First-principles data

- Al2Ru3Mo (P4/mmm): HSE06 cell volume (6 atoms) 81.72 Å³, volume per atom 13.62 Å³